Simulation summary

According to r2SCAN, ScTa2Ir9 in P4/mmm has a resistivity times mean free path along worst axis of 12.4 ×10⁻¹⁶ Ω m². At the r2SCAN+rVV10 level, La₃Se₂S in P-3m1, no. 164 shows a resistivity times mean free path along worst axis of 15.3 ×10⁻¹⁶ Ω m². According to r2SCAN, PdPtBi in C2/m, no. 12 has a resistivity times mean free path along worst axis of 12.6 ×10⁻¹⁶ Ω m². According to r2SCAN, Zr₆AgSb₂ in P-62m, no. 189 has a resistivity times mean free path along worst axis of 48.7 ×10⁻¹⁶ Ω m². According to r2SCAN, Ca2RhAs2 in C2/m has a resistivity times mean free path along worst axis of 70.3 ×10⁻¹⁶ Ω m². At the r2SCAN+rVV10 level, BiCu₂Te₃ in Cc, no. 9 shows a resistivity times mean free path along worst axis of 32.1 ×10⁻¹⁶ Ω m². According to r2SCAN, Ca5PdPt4 in P4/mmm has a resistivity times mean free path along worst axis of 32.2 ×10⁻¹⁶ Ω m². According to r2SCAN, Sr₅Mg₂In in Pbam, no. 55 has a resistivity times mean free path along worst axis of 40.1 ×10⁻¹⁶ Ω m². At the r2SCAN level, Mn₃Ga₂Al₂ in C2/m, no. 12 shows a resistivity times mean free path along worst axis of 29.2 ×10⁻¹⁶ Ω m². According to r2SCAN, Zr₆InSn in P-6m2, no. 187 has a resistivity times mean free path along worst axis of 44.7 ×10⁻¹⁶ Ω m². According to r2SCAN+rVV10, AgTeSe₄ in P2/c, no. 13 has a resistivity times mean free path along worst axis of 88.8 ×10⁻¹⁶ Ω m². At the r2SCAN level, Ca₃Ag₂Zn₄ in C2/m, no. 12 shows a resistivity times mean free path along worst axis of 27.6 ×10⁻¹⁶ Ω m². According to r2SCAN, SrIn₃Sn in Cmcm, no. 63 has a resistivity times mean free path along worst axis of 59.9 ×10⁻¹⁶ Ω m². At the r2SCAN level, RhTi₂Se₄ in C2/m, no. 12 shows a resistivity times mean free path along worst axis of 27.3 ×10⁻¹⁶ Ω m². According to r2SCAN, Mg₂Ni₅GeB₂ in P4/mbm, no. 127 has a resistivity times mean free path along worst axis of 16.7 ×10⁻¹⁶ Ω m². At the r2SCAN level, BaSrMg₂ in Cm, no. 8 shows a resistivity times mean free path along worst axis of 27.6 ×10⁻¹⁶ Ω m².